Compound; Space group; Theory; Molar heat capacity at constant volume at 50 K [J/(mol K)]; Molar heat capacity at constant volume at 100 K [J/(mol K)]; Molar heat capacity at constant volume at 200 K [J/(mol K)]; Molar heat capacity at constant volume at 298 K [J/(mol K)]; Molar heat capacity at constant volume at 600 K [J/(mol K)]; Molar heat capacity at constant volume at 1000 K [J/(mol K)]
AgCuS; Pnma; DFT (r2SCAN); 34.2; 51.3; 65.7; 70.5; 73.5; 74.4